{"compound": "(0001) Ga2Mg2Se4S surface", "space_group": "P-3m1", "method": "r2SCAN+rVV10", "γ_surf [J/m²]": 0.13}
{"compound": "RhNiSb6", "space_group": "C2/m", "method": "r²SCAN", "volumetric mass density [g/cc]": 7.47, "decomposition energy ΔEd (compound minus competing phases) [meV/atom]": 23, "cohesive energy [eV per atom]": 3.44, "total density of states (TDOS) at EF [per eV per atom]": 0.36}
{"compound": "CuBaPS4", "space_group": "I-4", "method": "r2SCAN+SOC", "remark": "doubtful", "hole effective mass (harmonic mean over directions) [m_e]": 3.291}
{"compound": "ScBi3O6", "space_group": "R-3", "method": "r²SCAN", "highest polar LO phonon frequency [cm-1]": 631}
{"compound": "Zn2AuSrGe", "space_group": "I4mm", "method": "r²SCAN", "remark": "metallic, and in good metals electrons carry most of the heat", "electronic thermal conductivity LσT at 300 K (Wiedemann–Franz) [W m⁻¹ K⁻¹]": 51, "Pugh's ductility index (B/G)": 2.09, "longitudinal speed of sound [km s⁻¹]": 3.88, "sound velocity vT (shear mode) [km s⁻¹]": 2.09, "average elastic wave velocity vm [km s⁻¹]": 2.34, "characteristic Debye temperature Θ [K]": 254, "minimum phonon thermal conductivity [W m⁻¹ K⁻¹]": 0.60}
{"compound": "Co7Ni5", "space_group": "Pmm2", "method": "r²SCAN", "G [GPa]": 92.0, "Young's modulus (Y) [GPa]": 242, "Poisson's ratio (μ)": 0.32, "volumetric mass density [g/cc]": 9.19, "bulk modulus [GPa]": 218, "elastic anisotropy index Aᵁ": 2.0}
{"compound": "MoZrSe3Te", "space_group": "P3m1", "system": "+0.5% biaxial strain in the (0001) plane", "method": "rVV10", "lowest optical phonon frequency at Γ (imaginary shown as negative) [cm-1]": 17.78}
{"compound": "Zn2Mg3S3Se2", "space_group": "R3m", "system": "at 1 GPa", "method": "GGA-PBEsol", "lowest optical phonon frequency at Γ (imaginary shown as negative) [cm-1]": 31.24, "mean high-frequency relative permittivity": 5.264, "orientationally averaged refractive index in the long-wavelength limit": 2.294, "birefringence n∥ − n⊥ relative to the optic axis": -0.079}
{"compound": "NiN2O2F4", "space_group": "P2_1/c", "method": "r2SCAN+rVV10", "total magnetic moment per atom [μ_B/atom]": 0.00}
{"compound": "Ca2Ge3", "space_group": "C2/m", "method": "MS-B86bl", "DOS near EF (about ±0.2 eV) [states/eV per atom]": 0.512}
{"compound": "SnInCu", "space_group": "P4/nmm", "method": "N12", "V/N [Å^3/atom]": 21.3}
{"compound": "TaAlCa2O6", "space_group": "P2_1/c", "method": "r²SCAN", "square root of the a-axis mean-square displacement of Ta at 298 K [Å]": 0.051, "Ta rms displacement from equilibrium along b, ⟨u_b²⟩^(1/2), at 298 K [Å]": 0.051, "u_rms,∥c(Ta, 298 K) [Å]": 0.050, "square root of the a-axis mean-square displacement of O at 298 K [Å]": 0.073, "O rms displacement from equilibrium along b, ⟨u_b²⟩^(1/2), at 298 K [Å]": 0.075, "u_rms,∥c(O, 298 K) [Å]": 0.074}
{"compound": "AgMgVO4", "space_group": "Pnma", "system": "V vacancy", "method": "HSE", "remark": "further charges may be stable", "(4-/5-) level relative to the valence band maximum [eV]": 2.90, "(4-/5-) level's depth below the conduction band minimum [eV]": 0.91}
{"compound": "BiScO3", "space_group": "R3m", "method": "r2SCAN shifted to the HSE06 gap", "refractive index n (λ → ∞)": 2.17, "ε∞": 4.69, "n at 589 nm": 2.23, "Δn(λ → ∞)": 0.028, "birefringence (λ = 589 nm)": 0.040, "Abbe value": 25}
{"compound": "LuScNi2Al4", "space_group": "C2/m", "system": "2 + 2 superlattice", "method": "r²SCAN", "DOS near EF (about ±0.4 eV) [states/eV per atom]": 0.401}
{"compound": "KSrP", "space_group": "F-43m", "method": "SevenNet-l3i5 (machine-learned potential)", "lowest optical phonon frequency at Γ (imaginary shown as negative) [cm-1]": 119.3}